First-principles data

Pt4 Rh5 (I4/mmm, tetragonal)
functional: r²SCAN
interband ε_2 at 3 eV: 14
interband ε_2 at 5 eV: 4.0

YGa2Si (P4/mmm)
functional: r²SCAN
interband ε_2 at 0.5 eV: 84
interband ε_2 at 0.75 eV: 81
interband ε_2 at 1 eV: 45
interband ε_2 at 1.25 eV: 27
interband ε_2 at 1.5 eV: 24
interband ε_2 at 2 eV: 25